{"compound": "Zn4Ag2Sc3", "space_group": "C2/m", "method": "r²SCAN", "cell volume V (18 atoms) [Å³]": 320.0, "volume per atom [Å³]": 17.78}
{"compound": "HfSeH2", "space_group": "R3m", "method": "AM05", "unit cell volume (hexagonal axes, Z = 3) [Å³]": 138.7}
{"compound": "Cs2SiCl4Br2", "space_group": "I4/mmm", "method": "PET-MAD-S 1.6 (machine-learned potential)", "volume of the conventional unit cell (Z = 2) [Å³]": 568.3, "volume per atom [Å³]": 31.57}
{"compound": "BiNbO4", "space_group": "Cmc21", "method": "SevenNet-l3i5 (machine-learned potential)", "volume of the unit cell [Å³]": 351.5, "number of atoms in the cell": 24}
{"compound": "NbSiC2", "space_group": "P3m1", "method": "SevenNet-l3i5 (machine-learned potential)", "unit-cell volume (4 atoms) [Å³]": 49.56}
{"compound": "RuTiPb4O8", "space_group": "Cmmm", "method": "MACE-MPA-0 (machine-learned potential)", "unit cell volume (28 atoms) [Å³]": 403.9}
{"compound": "GaTl2Cs3O6", "space_group": "C2/m", "method": "r²SCAN", "volume of the unit cell [Å³]": 410.5, "number of formula units Z": 2, "volume per atom [Å³]": 17.11}
{"compound": "GaIn2PAs2", "space_group": "Imm2", "method": "GGA-PBEsol", "volume of the unit cell [Å³]": 304.2, "number of formula units Z": 2}
{"compound": "AgHgOBr", "space_group": "P21/c", "method": "r2SCAN+rVV10", "volume of the unit cell (16 atoms) [Å³]": 334.6}
{"compound": "Mn2Sc", "space_group": "Fd-3m", "method": "GGA-PBEsol", "cell volume [Å³]": 321.1, "number of atoms in the cell": 24, "volume per atom [Å³]": 13.38}
{"compound": "HfZrSr2O6", "space_group": "Amm2", "method": "AM05", "unit cell volume (20 atoms) [Å³]": 280.0}
{"compound": "Rb2ZrCl2I4", "space_group": "C2/m", "method": "r²SCAN", "cell volume [Å³]": 697.9, "number of atoms in the cell": 18}
{"compound": "AlGaN2", "space_group": "P3m1", "method": "DFT-LDA", "conventional cell volume (4 atoms) [Å³]": 42.80, "volume per atom [Å³]": 10.70}
{"compound": "GaMgLi2", "space_group": "F-43m", "method": "r²SCAN", "conventional cell volume (16 atoms) [Å³]": 273.9}
{"compound": "Ag2AuSb", "space_group": "P3m1", "method": "r²SCAN", "cell volume V (4 atoms) [Å³]": 79.80}
{"compound": "ZnBe3Se4", "space_group": "P-43m", "method": "GGA-PBEsol", "unit cell volume (8 atoms) [Å³]": 145.5}
{"compound": "FeMnTi", "space_group": "Cmcm", "method": "GGA-PBE", "unit cell volume [Å³]": 299.0, "number of atoms in the cell": 24, "volume per atom [Å³]": 12.46}
{"compound": "Ti2SrH6", "space_group": "I41md", "method": "r²SCAN", "unit-cell volume (36 atoms) [Å³]": 343.8, "volume per atom [Å³]": 9.550}
{"compound": "TcFeLaSrO6", "space_group": "P21", "method": "r²SCAN", "cell volume (20 atoms) [Å³]": 246.4}
{"compound": "B3AlSb4", "space_group": "Amm2", "method": "PET-OMat-S (machine-learned potential)", "volume of the conventional unit cell [Å³]": 341.4, "number of formula units Z": 2, "volume per atom [Å³]": 21.34}
{"compound": "LaZnPO", "space_group": "P4/nmm", "method": "r2SCAN+rVV10", "cell volume [Å³]": 143.0, "number of atoms in the cell": 8}
{"compound": "ZnCuYLa", "space_group": "P4mm", "method": "MACE-MPA-0 (machine-learned potential)", "unit cell volume [Å³]": 95.10, "number of formula units Z": 1, "volume per atom [Å³]": 23.78}
{"compound": "Fe2Sr3O5", "space_group": "Immm", "method": "r2SCAN+U", "unit cell volume (20 atoms) [Å³]": 291.2}
{"compound": "Ag2TeBr6", "space_group": "R-3", "method": "rVV10", "volume of the conventional unit cell (hexagonal axes) [Å³]": 798.1, "number of atoms in the cell": 27}
{"compound": "SrLi3SiO3N", "space_group": "P-1", "method": "r²SCAN", "cell volume [Å³]": 393.1, "number of atoms in the cell": 36, "volume per atom [Å³]": 10.92}
{"compound": "Ni2Pt2Co3Mn3", "space_group": "P4mm", "method": "PET-OMat-S (machine-learned potential)", "volume of the conventional unit cell [Å³]": 127.5, "number of atoms in the cell": 10}
{"compound": "PoBiBr", "space_group": "P3m1", "method": "PET-MAD-S 1.6+D3(BJ) (machine-learned potential)", "unit cell volume (3 atoms) [Å³]": 105.9}
{"compound": "neodymium orthotantalate (NdTaO4)", "space_group": "P21/c", "method": "r²SCAN", "cell volume V (24 atoms) [Å³]": 318.0}
{"compound": "GaNiMg", "space_group": "Imma", "method": "r²SCAN", "unit cell volume (12 atoms) [Å³]": 172.8}
{"compound": "Au2Al2Se3Te", "space_group": "C2", "method": "GGA-PBEsol", "unit cell volume (16 atoms) [Å³]": 396.9}
{"compound": "InTl3K2Br6", "space_group": "C2", "method": "GGA-PBEsol", "unit cell volume [Å³]": 842.2, "number of formula units Z": 2, "volume per atom [Å³]": 35.09}
{"compound": "PdAs2", "space_group": "Pa-3", "method": "GGA-PBE", "volume of the unit cell (12 atoms) [Å³]": 224.2}